- non-crystalline BCN:H (44 at.% B, 8 at.% C, 30 at.% N and 18 at.% H, 1.921 g/cm3): r2SCAN+rVV10 (remark: a learned potential made the glass) Young's modulus of elasticity 141.378 GPa, mean coordination number 3.236, average bond length d_avg 1.503 Å, formation energy relative to the pure elements -0.543 eV atom⁻¹, P 1.246 GPa
- Ag6SbAsS6 [R3], hole-type charge carriers: r2SCAN with spin–orbit coupling Seebeck coefficient (1e+18 cm⁻³ doping, 900 K) 572 μV/K, Seebeck coefficient (1e+19 cm⁻³ doping, 900 K) 377 μV/K, Seebeck coefficient (1e+20 cm⁻³ doping, 900 K) 191 μV/K, Seebeck coefficient (1e+21 cm⁻³ doping, 900 K) 51 μV/K
- CoVSi [Pnma], under biaxial strain of +1% in the (010) plane: PBEsol density of states within about 0.4 eV of the Fermi energy 0.746 states/eV per atom, strain energy per atom 2.150 meV atom⁻¹, mean in-plane normal stress in the tension-positive convention 2.989 GPa
- Ti2CaBa3O8 [P-3m1], mobile electrons: r2SCAN with spin–orbit coupling Seebeck coefficient (1e+18 cm⁻³ doping, 900 K) -796 μV/K, Seebeck coefficient (1e+19 cm⁻³ doping, 900 K) -598 μV/K, Seebeck coefficient (1e+20 cm⁻³ doping, 900 K) -400 μV/K, Seebeck coefficient (1e+21 cm⁻³ doping, 900 K) -206 μV/K